Simulation summary

GGA-PBEsol predicts that pyrite-type SnO₂ (space group Pa-3) has a unit-cell volume of 134.0 Å³ and a number of formula units Z of 4. LAK gives Ti₂LiSb₃ (space group P-4m2) a unit cell volume (6 atoms) of 125.9 Å³ and a volume per atom of 20.99 Å³. EAM (force field) predicts that Fe2CoPd (space group R3m) has a unit cell volume (hexagonal axes, Z = 3) of 150.2 Å³. HSE predicts that NaLiSe (space group R-3m) has a unit cell volume (hexagonal axes) of 371.7 Å³, a number of formula units Z of 6 and a volume per atom of 20.65 Å³. PBE+D3(BJ) gives TaMoSe3Te (space group P3m1) a cell volume of 129.7 Å³ and a number of atoms in the cell of 6. PET-OMat-S (machine-learned potential) gives MgNiP (space group P4/nmm) a cell volume (6 atoms) of 85.58 Å³. r²SCAN gives LaRhGeO (space group P4/nmm) a unit cell volume of 147.8 Å³ and a number of formula units Z of 2. r²SCAN predicts that K (space group Im-3m) (remark: doubtful) has a unit cell volume (2 atoms) of 152.8 Å³. MACE-MPA-0+D3(BJ) (machine-learned potential) gives SeS₂ (space group C2) (remark: doubtful: it relaxed to a cell whose proportions differ from the given one's by over 8%) a unit-cell volume (6 atoms) of 163.3 Å³. r²SCAN+rVV10 predicts that C₇H₇ClO₂S (space group P2₁/c) has a conventional cell volume (72 atoms) of 759.6 Å³. r²SCAN gives La2NiGa3 (space group Cm) a unit cell volume (Z = 2) of 257.3 Å³. r²SCAN gives FeCuSi₄ (space group R-3m) a volume of the unit cell (hexagonal axes, 18 atoms) of 238.9 Å³. HSE gives Zr₂Si₃C₄Ge (space group I-4m2) a unit cell volume (20 atoms) of 288.0 Å³. r²SCANh gives Zn16ReP7N24 (space group Cm) a volume of the conventional unit cell (Z = 2) of 1019 Å³. r²SCAN predicts that Ba₃Rh₂O₉ (space group P6₃/mmc) has a cell volume V of 417.5 Å³ and a number of atoms in the cell of 28. r²SCAN+rVV10 predicts that hexagonal La(OH)₃ (space group P6₃/m) has a volume of the conventional unit cell (Z = 2) of 140.1 Å³. r²SCAN gives BaCuAs2 (space group Cmcm) a unit cell volume of 365.6 Å³ and a number of formula units Z of 4. DFT-LDA predicts that MnPtAgSn (space group F-43m) has a cell volume V of 257.6 Å³, a number of formula units Z of 4 and a volume per atom of 16.10 Å³. HSE gives TiRh₂Al₅ (space group Cm) a cell volume V (16 atoms) of 237.0 Å³. r²SCAN+rVV10 gives RbKTi4W10Bi2 (space group P4/nmm) a volume of the unit cell of 756.0 Å³ and a number of formula units Z of 2. HSE gives CaV₂O₅ (space group Cmcm) a conventional cell volume (Z = 4) of 461.0 Å³ and a volume per atom of 14.41 Å³. r²SCAN predicts that Ca₅Pt₂Sb (space group I4/mcm) has a unit cell volume (Z = 4) of 880.6 Å³. DFT-LDA gives NaSnF₂Br (space group P2₁/m) a volume of the unit cell (Z = 2) of 192.9 Å³. DFT-LDA predicts that AlBP2 (space group P-4m2) has a unit cell volume (4 atoms) of 61.56 Å³ and a volume per atom of 15.39 Å³. r²SCAN gives Mg3MnNi8 (space group R3m) a volume of the conventional unit cell (hexagonal axes) of 454.3 Å³, a number of atoms in the cell of 36 and a volume per atom of 12.62 Å³. GGA-PBEsol predicts that ordered Mg₂Si₀.₅Ge₀.₅ (space group P4/mmm) has a volume of the unit cell (6 atoms) of 127.5 Å³. GFN1-xTB (tight binding) predicts that cubic InP (space group F-43m) has a unit cell volume of 213.4 Å³, a number of atoms in the cell of 8 and a volume per atom of 26.67 Å³. r²SCAN gives Li₅In (space group C2/m) a unit cell volume (Z = 2) of 221.6 Å³. SevenNet-0 (machine-learned potential) gives LuZnGa₅ (space group P4/mmm) a unit cell volume (Z = 1) of 132.7 Å³. GGA-PBEsol gives LaPbAlTiO₆ (space group P4₂/mmc) a unit cell volume of 228.1 Å³, a number of formula units Z of 2 and a volume per atom of 11.41 Å³. r²SCAN gives BaSrPt₂O₆ (space group P-6m2) a cell volume V of 147.8 Å³, a number of formula units Z of 1 and a volume per atom of 14.78 Å³. GGA-PBEsol predicts that PbZnS₂ (space group P3m1) has a volume of the conventional unit cell (4 atoms) of 101.6 Å³.